First-principles data

According to r2SCAN, Al₂MgO₄ spinel has a compression modulus of 201 GPa. Experimentally, it has a bulk modulus of 197.9 GPa (spinel, 298 K, adiabatic).
At the PBEsol level, NiSrSi₂ [R3̄m, no. 166] shows a compression modulus of 87 GPa.
According to r2SCAN, Sc5Pd4Au [P4/mmm] has a compression modulus of 121 GPa.
According to r2SCAN, Pd5Au4Al4 [I4/m] has a compression modulus of 159 GPa.
At the PBEsol level, Ir₃Mg₂Dy [P3̄m1, no. 164] shows a compression modulus of 150 GPa.
According to r2SCAN+rVV10, cubic SnCsBr₃ has a compression modulus of 24 GPa.
According to r2SCAN, Zn₇Hf₆ [R3̄m, no. 166] has a compression modulus of 118 GPa.
According to MACE-MPA-0 (machine-learned potential), Ga₃AlO₄ [C2, no. 5] has a compression modulus of 90 GPa.
According to PBEsol, CoIrScGe [F4̄3m, no. 216] (at the lattice parameters of ScIrCoSn) has a compression modulus of 110 GPa.
According to r2SCAN+rVV10, Rh2InTe [P21/c] has a compression modulus of 131 GPa.
At the r2SCAN+rVV10 level, C12H8CoN2O6 [C2/c] shows a compression modulus of 25 GPa.
According to r2SCAN, Ga₄Eu₃Ge₆ [C2/m, no. 12] has a compression modulus of 61 GPa.